DFT results

With PBEsol+DMFT, we obtain for Tl-2212 (Ba$_2$CaCu$_2$Tl$_2$O$_8$) (ε_[100] = +0.8%, uniaxial) a largest screened d-shell local moment in the paramagnetic phase of 0.134 Bohr magnetons, a highest instantaneous on-site magnetic moment of the d electrons of 0.728 Bohr magnetons and a ratio of the quasiparticle effective mass to the band mass of 1.445.

Calculations on MnN$_2$Se$_2$ (space group P$\bar{3}$m1) with PBEsol+DMFT yield a largest screened d-shell local moment in the paramagnetic phase of 3.362 Bohr magnetons and a highest instantaneous on-site magnetic moment of the d electrons of 3.577 Bohr magnetons.

With PBEsol+DMFT, we obtain for Hf$_4$Fe$_3$Co (space group Pmmm) a largest screened d-shell local moment in the paramagnetic phase of 0.431 Bohr magnetons, a highest instantaneous on-site magnetic moment of the d electrons of 1.653 Bohr magnetons and a ratio of the quasiparticle effective mass to the band mass of 1.536.

With PBEsol+DMFT, we obtain for NiAg$_2$CuO$_4$ (space group P2/m) (ε$_{biax}$ = +1% in the (001) plane, all other strains zero) a largest screened d-shell local moment in the paramagnetic phase of 1.774 Bohr magnetons and a highest instantaneous on-site magnetic moment of the d electrons of 1.834 Bohr magnetons.

Calculations on V$_2$TiSi$_2$C$_5$ (space group P3m1) ((0001) biaxial strain, ε = +1%) with PBEsol+DMFT yield a largest screened d-shell local moment in the paramagnetic phase of 0.250 Bohr magnetons, a highest instantaneous on-site magnetic moment of the d electrons of 1.696 Bohr magnetons and a ratio of the quasiparticle effective mass to the band mass of 1.194.

Calculations on CuAgBr$_2$Cl$_2$ (space group C2) with PBEsol+DMFT (remark: not the ground state) yield a largest screened d-shell local moment in the paramagnetic phase of 0.012 Bohr magnetons, a highest instantaneous on-site magnetic moment of the d electrons of 0.205 Bohr magnetons and a ratio of the quasiparticle effective mass to the band mass of 1.000.

With PBEsol+DMFT, we obtain for LuMnRuSi2 (space group I-4m2) a largest screened d-shell local moment in the paramagnetic phase of 2.547 Bohr magnetons and a highest instantaneous on-site magnetic moment of the d electrons of 2.937 Bohr magnetons.

With PBEsol+DMFT, we obtain for a Ca-for-Ni substitution (CaNi) in L12 Ni$_3$In (substitution level 1/24) a largest screened d-shell local moment in the paramagnetic phase of 0.290 Bohr magnetons and a highest instantaneous on-site magnetic moment of the d electrons of 1.017 Bohr magnetons.